CsRbAgP [Ama2, orthorhombic]
functional: r2SCAN+rVV10
volume of the conventional unit cell (Z = 4): 516.3 Å³
volume per atom: 32.27 Å³

ScPdP [F-43m, cubic]
functional: DFT-PBEsol
volume of the conventional unit cell (Z = 4): 207.8 Å³

LaLuY2N3F3 [Pm, monoclinic]
functional: DFT-PBE
volume of the conventional unit cell (Z = 1): 157.3 Å³
volume per atom: 15.73 Å³

Ru3NiGeSi3 [Pm, monoclinic]
functional: DFT-PBEsol
volume of the conventional unit cell (8 atoms): 106.1 Å³
volume per atom: 13.26 Å³

Li4Cl2IBr [I-4, tetragonal]
functional: PET-OMAD-S+D3(BJ) (machine-learned potential)
volume of the conventional unit cell: 359.6 Å³
number of formula units Z: 2

BaTiInSi2 [Cmmm, orthorhombic]
functional: PET-OMat-S (machine-learned potential)
volume of the conventional unit cell (Z = 4): 472.2 Å³

CuAlTeS [Cc]
functional: r2SCAN+rVV10
volume of the conventional unit cell (Z = 4): 355.0 Å³

AgRuBrCl6 [P1]
functional: r2SCAN+rVV10
volume of the conventional unit cell (Z = 1): 251.7 Å³